Computed values

Task: estimate the DFT (r2SCAN) result for Mg on Zr's site next to Si on Zr's site in monoclinic ZrO2 [P21/c].
Answer: metastable (-2/-1) double acceptor level above the valence band 0.62 eV

Q: What does hybrid DFT (HSE06) give for Cu(i) in α-aluminium oxide?
A: The metastable (0/+1) donor level above the valence band is 7.71 eV and the metastable (0/+1) donor level below the conduction band is 0.40 eV.